crystal; symmetry; method; calculated band gap [eV]
CrB-type CaSi; Cmcm; PBE+D3(BJ); 0.0